First-principles data

r2SCAN+rVV10 with HSE06 band edges predicts that Nb3Sn(111) (Pm-3n) on Ge2Sb2Te5(0001) (P-3m1) (remark: this method failed a lab check: a barrier's change between two metals on one substrate) has an n-type Schottky barrier height of -0.185 eV and a p-type Schottky barrier height of 0.518 eV.
r2SCAN+rVV10 with HSE06 band edges predicts that Sn(100) (I41/amd) on MgAs4(101) (P41212) (remark: this method failed a lab check: a barrier's change between two metals on one substrate) has an n-type Schottky barrier height of 0.67 eV and a p-type Schottky barrier height of 0.73 eV.
r2SCAN with HSE06 band edges predicts that the Al/AlN(0001) interface (remark: this method failed its lab check) has an n-type Schottky barrier height of 2.37 eV and a p-type Schottky barrier height of 3.24 eV. As measured, Al on AlN has a Schottky barrier for electrons of 1.76 eV (film).
r2SCAN with hybrid band edges predicts that a-Ti0.6La0.4O1.8/4H-SiC (remark: a learned potential made the glass; this method failed a lab check: barrier for electrons) has a conduction band discontinuity (Ti0.6La0.4O1.8 relative to 4H-SiC) of -0.216 eV.
r2SCAN+rVV10 with HSE06 band edges predicts that Au(110) (Fm-3m) on Ag4SiO4(111) (P42/n) (remark: this method failed a lab check: a barrier's change between two metals on one substrate) has an n-type Schottky barrier height of 1.02 eV and a p-type Schottky barrier height of 0.778 eV.
r2SCAN+rVV10 with HSE06 band edges predicts that Pnma ZrPtGe(001) on F-43m GaAs(111)B (remark: this method failed a lab check: a barrier's change between two metals on one substrate) has an n-type Schottky barrier height of 0.87 eV and a p-type Schottky barrier height of 0.44 eV.
r2SCAN+rVV10 with HSE06 band edges gives RuO2(100) (P42/mnm) on HfO2(100) (P42/nmc) (remark: this method failed a lab check: a barrier's change between two metals on one substrate) an n-type Schottky barrier height of 3.95 eV and a p-type Schottky barrier height of 2.36 eV.
r2SCAN with HSE06 band edges gives the LaPd5/6H-SiC(000-1) interface (remark: this method failed its lab check) an n-type Schottky barrier height of 1.13 eV and a p-type Schottky barrier height of 1.78 eV.